{"compound": "HgIn₂SeTe₃", "space_group": "Cm, no. 8", "method": "DFT (PBEsol)", "conventional cell volume [Å³]": 464.3, "number of formula units Z": 2}
{"compound": "As₄CaGd₂Th", "space_group": "P2/m, no. 10", "method": "r²SCAN+rVV10", "conventional cell volume [Å³]": 208.9, "number of atoms in the cell": 8, "volume per atom [Å³]": 26.11}
{"compound": "MoRu₃Si₃Zr₂", "space_group": "Amm2, no. 38", "method": "DFT (LDA)", "conventional cell volume [Å³]": 265.5, "number of formula units Z": 2}
{"compound": "PbGeO2", "space_group": "Cmc21", "method": "DFT (PBEsol)", "conventional cell volume (16 atoms) [Å³]": 254.8}
{"compound": "C20H28Br2O4", "space_group": "P21/c", "method": "rVV10", "conventional cell volume (Z = 2) [Å³]": 1015}
{"compound": "Li2HoYTe4", "space_group": "P2/m", "method": "DFT (r2SCAN)", "conventional cell volume [Å³]": 460.0, "number of formula units Z": 2, "volume per atom [Å³]": 28.75}
{"compound": "germanium diselenide", "space_group": "I4/mcm, no. 140", "method": "r²SCAN+rVV10", "conventional cell volume (Z = 4) [Å³]": 266.2, "volume per atom [Å³]": 22.18}
{"compound": "CaO₅SnV", "space_group": "C2/c, no. 15", "method": "r²SCAN+U", "conventional cell volume [Å³]": 418.6, "number of atoms in the cell": 32}
{"compound": "tungsten disulfide", "space_group": "P6₃/mmc, no. 194", "method": "DFT (LDA)", "conventional cell volume [Å³]": 102.5, "number of formula units Z": 2, "volume per atom [Å³]": 17.09}
{"compound": "AsTe2", "space_group": "P21/c", "method": "r²SCAN+rVV10", "conventional cell volume [Å³]": 371.9, "number of atoms in the cell": 12}
{"compound": "Hf3Zn2Sn", "space_group": "P4/mmm", "method": "r²SCAN-L", "conventional cell volume [Å³]": 114.4, "number of formula units Z": 1}
{"compound": "N₂TaV", "space_group": "P-6m2, no. 187", "method": "PET-OMAD-S (machine-learned potential)", "conventional cell volume (Z = 1) [Å³]": 38.35, "volume per atom [Å³]": 9.589}
{"compound": "manganese metastannate", "space_group": "R3c, no. 161", "method": "DFT (r2SCAN)", "conventional cell volume (hexagonal axes, 30 atoms) [Å³]": 351.9}
{"compound": "Co₂Ni₂P", "space_group": "P4/nmm, no. 129", "method": "DFT (r2SCAN)", "conventional cell volume [Å³]": 112.3, "number of atoms in the cell": 10, "volume per atom [Å³]": 11.23}
{"compound": "C₂TiZr", "space_group": "C2/m, no. 12", "method": "DFT (PBEsol)", "conventional cell volume [Å³]": 182.1, "number of formula units Z": 4}
{"compound": "CaO", "space_group": "F-43m", "method": "DFT (r2SCAN)", "conventional cell volume [Å³]": 141.7, "number of atoms in the cell": 8}
{"compound": "MgZnO2", "space_group": "Pm", "method": "DFT (PBE)", "conventional cell volume (16 atoms) [Å³]": 196.5}
{"compound": "La₃Lu₃MoSb₂", "space_group": "P-62m, no. 189", "method": "DFT (r2SCAN)", "conventional cell volume [Å³]": 266.0, "number of formula units Z": 1}
{"compound": "Al₂Ga₂O₈Sn", "space_group": "C2/m, no. 12", "method": "DFT (PBEsol)", "conventional cell volume (Z = 2) [Å³]": 291.5}
{"compound": "Al₃As₄Ga", "space_group": "Pm, no. 6", "method": "PET-MAD-S 1.6 (machine-learned potential)", "conventional cell volume [Å³]": 183.4, "number of formula units Z": 1, "volume per atom [Å³]": 22.93}
{"compound": "MgS₄Zn₃", "space_group": "Pmm2, no. 25", "method": "SevenNet-0 (machine-learned potential)", "conventional cell volume [Å³]": 167.5, "number of formula units Z": 1}
{"compound": "AlLi₂Zn₃", "space_group": "R-3m, no. 166", "method": "DFT (PBEsol)", "conventional cell volume (hexagonal axes) [Å³]": 280.7, "number of atoms in the cell": 18}
{"compound": "GeSi3", "space_group": "I-42d", "method": "LC-ωPBE", "conventional cell volume [Å³]": 320.2, "number of formula units Z": 4, "volume per atom [Å³]": 20.01}
{"compound": "HfTi2PdNi3P4", "space_group": "Pm", "method": "HSE03", "conventional cell volume [Å³]": 155.0, "number of formula units Z": 1}
{"compound": "LiI", "space_group": "P63mc", "method": "DFT (r2SCAN)", "conventional cell volume [Å³]": 132.0, "number of formula units Z": 2}
{"compound": "ZrTiAs", "space_group": "Pnma", "method": "DFT (r2SCAN)", "conventional cell volume (12 atoms) [Å³]": 212.8}
{"compound": "chalcopyrite cadmium germanium arsenide", "method": "HISS", "conventional cell volume (16 atoms) [Å³]": 397.1}
{"compound": "MoNb₂Sb", "space_group": "Ama2, no. 40", "method": "DFT (r2SCAN)", "conventional cell volume (16 atoms) [Å³]": 282.6}
{"compound": "In₉La₁₁Rh₄", "space_group": "Cmmm, no. 65", "method": "DFT (r2SCAN)", "conventional cell volume (Z = 2) [Å³]": 1336}
{"compound": "B20-type rhodium germanide", "method": "DFT (r2SCAN)", "conventional cell volume (8 atoms) [Å³]": 118.1}
{"compound": "ordered Zr₀.₅Ti₀.₅CoP", "space_group": "P-4m2, no. 115", "method": "r²SCAN+rVV10", "conventional cell volume [Å³]": 85.05, "number of atoms in the cell": 6}
{"compound": "CaMgS2", "space_group": "R-3m", "method": "r²SCAN+rVV10", "conventional cell volume (hexagonal axes, Z = 3) [Å³]": 239.9}